DFT results

Calculations on electrons in the conduction band of triclinic CuGaCOCl4 (space group P-1) with r²SCAN + spin-orbit coupling yield an absolute Seebeck coefficient S(T = 300 K) at doping level N = 1e+18 cm⁻³ of -656 uV/K, an absolute Seebeck coefficient S(T = 300 K) at doping level N = 1e+19 cm⁻³ of -458 uV/K, an absolute Seebeck coefficient S(T = 300 K) at doping level N = 1e+20 cm⁻³ of -262 uV/K and an absolute Seebeck coefficient S(T = 300 K) at doping level N = 1e+21 cm⁻³ of -82 uV/K. With HSE06 + spin-orbit coupling, we obtain for electrons in the conduction band of vacancy-ordered double perovskite cesium hexabromotellurate (space group Fm-3m) an absolute Seebeck coefficient S(T = 300 K) at doping level N = 1e+18 cm⁻³ of -507 uV/K, an absolute Seebeck coefficient S(T = 300 K) at doping level N = 1e+19 cm⁻³ of -311 uV/K, an absolute Seebeck coefficient S(T = 300 K) at doping level N = 1e+20 cm⁻³ of -135 uV/K and an absolute Seebeck coefficient S(T = 300 K) at doping level N = 1e+21 cm⁻³ of -34 uV/K. Calculations on electrons in the conduction band of rhombohedral KCd(NO2)3 (space group R3) with r²SCAN + spin-orbit coupling (remark: The electrons are so heavy that they may hop rather than move in bands, which the calculation assumes) yield an absolute Seebeck coefficient S(T = 300 K) at doping level N = 1e+18 cm⁻³ of -826 uV/K, an absolute Seebeck coefficient S(T = 300 K) at doping level N = 1e+19 cm⁻³ of -627 uV/K, an absolute Seebeck coefficient S(T = 300 K) at doping level N = 1e+20 cm⁻³ of -428 uV/K and an absolute Seebeck coefficient S(T = 300 K) at doping level N = 1e+21 cm⁻³ of -227 uV/K. Calculations on electrons in the conduction band of hexagonal LiBrO4·3H2O (space group P6_3mc) with HSE06 + spin-orbit coupling yield an absolute Seebeck coefficient S(T = 300 K) at doping level N = 1e+18 cm⁻³ of -469 uV/K, an absolute Seebeck coefficient S(T = 300 K) at doping level N = 1e+19 cm⁻³ of -274 uV/K, an absolute Seebeck coefficient S(T = 300 K) at doping level N = 1e+20 cm⁻³ of -108 uV/K and an absolute Seebeck coefficient S(T = 300 K) at doping level N = 1e+21 cm⁻³ of -27 uV/K. With HSE06 + spin-orbit coupling, we obtain for electrons in the conduction band of cubic vanadium ruthenium arsenide (VRuAs) (space group F-43m) an absolute Seebeck coefficient S(T = 300 K) at doping level N = 1e+18 cm⁻³ of -605 uV/K, an absolute Seebeck coefficient S(T = 300 K) at doping level N = 1e+19 cm⁻³ of -408 uV/K, an absolute Seebeck coefficient S(T = 300 K) at doping level N = 1e+20 cm⁻³ of -217 uV/K and an absolute Seebeck coefficient S(T = 300 K) at doping level N = 1e+21 cm⁻³ of -87 uV/K. Calculations on hole carriers in triclinic scandium titanium oxide (Sc4Ti3O12) (space group P1) with HSE06 + spin-orbit coupling yield an absolute Seebeck coefficient S(T = 300 K) at doping level N = 1e+18 cm⁻³ of 700 uV/K, an absolute Seebeck coefficient S(T = 300 K) at doping level N = 1e+19 cm⁻³ of 503 uV/K, an absolute Seebeck coefficient S(T = 300 K) at doping level N = 1e+20 cm⁻³ of 315 uV/K and an absolute Seebeck coefficient S(T = 300 K) at doping level N = 1e+21 cm⁻³ of 151 uV/K. With HSE06 + spin-orbit coupling, we obtain for electrons in CaSeO4 (space group I41/a) an absolute Seebeck coefficient S(T = 300 K) at doping level N = 1e+18 cm⁻³ of -410 uV/K, an absolute Seebeck coefficient S(T = 300 K) at doping level N = 1e+19 cm⁻³ of -219 uV/K and an absolute Seebeck coefficient S(T = 300 K) at doping level N = 1e+20 cm⁻³ of -72 uV/K. Calculations on electrons in the conduction band of orthorhombic sodium triniobate (NaNb3O8) (space group Ibam) with HSE06 + spin-orbit coupling yield an absolute Seebeck coefficient S(T = 300 K) at doping level N = 1e+18 cm⁻³ of -604 uV/K, an absolute Seebeck coefficient S(T = 300 K) at doping level N = 1e+19 cm⁻³ of -405 uV/K, an absolute Seebeck coefficient S(T = 300 K) at doping level N = 1e+20 cm⁻³ of -210 uV/K and an absolute Seebeck coefficient S(T = 300 K) at doping level N = 1e+21 cm⁻³ of -58 uV/K. With r²SCAN + spin-orbit coupling, we obtain for hole carriers in monoclinic ZnH2C4O4 (space group C2/c) (remark: The holes are so heavy that they may hop rather than move in bands, which the calculation assumes) an absolute Seebeck coefficient S(T = 300 K) at doping level N = 1e+18 cm⁻³ of 793 uV/K, an absolute Seebeck coefficient S(T = 300 K) at doping level N = 1e+19 cm⁻³ of 595 uV/K, an absolute Seebeck coefficient S(T = 300 K) at doping level N = 1e+20 cm⁻³ of 396 uV/K and an absolute Seebeck coefficient S(T = 300 K) at doping level N = 1e+21 cm⁻³ of 199 uV/K. Calculations on electrons in the conduction band of rhombohedral Ba2NF (space group R-3m) with r²SCAN + spin-orbit coupling (remark: The undoped crystal's own electrons and holes change the coefficient by 10 μV/K or more up to 10¹⁸ per cm³ at 900 K, and the second set's often at heavier doping and lower temperature too. Those values hang on the gap, and on giving electrons and holes the same relaxation time. r2SCAN usually makes a gap too narrow. HSE06 gives these bands a gap of 1.89 eV) yield an absolute Seebeck coefficient S(T = 300 K) at doping level N = 1e+18 cm⁻³ of -527 uV/K, an absolute Seebeck coefficient S(T = 300 K) at doping level N = 1e+19 cm⁻³ of -330 uV/K, an absolute Seebeck coefficient S(T = 300 K) at doping level N = 1e+20 cm⁻³ of -149 uV/K and an absolute Seebeck coefficient S(T = 300 K) at doping level N = 1e+21 cm⁻³ of -40 uV/K. With HSE06 + spin-orbit coupling, we obtain for hole carriers in monoclinic mercury zinc sulfide (HgZnS2) (space group Cm) an absolute Seebeck coefficient S(T = 300 K) at doping level N = 1e+18 cm⁻³ of 475 uV/K, an absolute Seebeck coefficient S(T = 300 K) at doping level N = 1e+19 cm⁻³ of 282 uV/K, an absolute Seebeck coefficient S(T = 300 K) at doping level N = 1e+20 cm⁻³ of 128 uV/K and an absolute Seebeck coefficient S(T = 300 K) at doping level N = 1e+21 cm⁻³ of 58 uV/K. With HSE06 + spin-orbit coupling, we obtain for electrons in the conduction band of rhombohedral AlNb3(PO4)6 (space group R3) (remark: The electrons are so heavy that they may hop rather than move in bands, which the calculation assumes) an absolute Seebeck coefficient S(T = 300 K) at doping level N = 1e+18 cm⁻³ of -713 uV/K, an absolute Seebeck coefficient S(T = 300 K) at doping level N = 1e+19 cm⁻³ of -515 uV/K, an absolute Seebeck coefficient S(T = 300 K) at doping level N = 1e+20 cm⁻³ of -317 uV/K and an absolute Seebeck coefficient S(T = 300 K) at doping level N = 1e+21 cm⁻³ of -121 uV/K. With HSE06 + spin-orbit coupling, we obtain for electrons in the conduction band of tetragonal Rb2LaNb2O7Cl (space group P4/mmm) an absolute Seebeck coefficient S(T = 300 K) at doping level N = 1e+18 cm⁻³ of -470 uV/K, an absolute Seebeck coefficient S(T = 300 K) at doping level N = 1e+19 cm⁻³ of -274 uV/K, an absolute Seebeck coefficient S(T = 300 K) at doping level N = 1e+20 cm⁻³ of -108 uV/K and an absolute Seebeck coefficient S(T = 300 K) at doping level N = 1e+21 cm⁻³ of -15 uV/K. With HSE06 + spin-orbit coupling, we obtain for holes in Sr3Pt2O6 (space group C2/c) (remark: The holes are so heavy that they may hop rather than move in bands, which the calculation assumes) an absolute Seebeck coefficient S(T = 300 K) at doping level N = 1e+18 cm⁻³ of 715 uV/K, an absolute Seebeck coefficient S(T = 300 K) at doping level N = 1e+19 cm⁻³ of 516 uV/K, an absolute Seebeck coefficient S(T = 300 K) at doping level N = 1e+20 cm⁻³ of 319 uV/K and an absolute Seebeck coefficient S(T = 300 K) at doping level N = 1e+21 cm⁻³ of 128 uV/K. With HSE06 + spin-orbit coupling, we obtain for electrons in the conduction band of tetragonal Ba5Sb3F (space group I4/mcm) an absolute Seebeck coefficient S(T = 300 K) at doping level N = 1e+18 cm⁻³ of -411 uV/K, an absolute Seebeck coefficient S(T = 300 K) at doping level N = 1e+19 cm⁻³ of -235 uV/K, an absolute Seebeck coefficient S(T = 300 K) at doping level N = 1e+20 cm⁻³ of -126 uV/K and an absolute Seebeck coefficient S(T = 300 K) at doping level N = 1e+21 cm⁻³ of -37 uV/K. Calculations on electrons in the conduction band of rhombohedral potassium hexafluoroaurate (KAuF6) (space group R-3m) with r²SCAN + spin-orbit coupling yield an absolute Seebeck coefficient S(T = 300 K) at doping level N = 1e+18 cm⁻³ of -812 uV/K, an absolute Seebeck coefficient S(T = 300 K) at doping level N = 1e+19 cm⁻³ of -613 uV/K, an absolute Seebeck coefficient S(T = 300 K) at doping level N = 1e+20 cm⁻³ of -416 uV/K and an absolute Seebeck coefficient S(T = 300 K) at doping level N = 1e+21 cm⁻³ of -221 uV/K.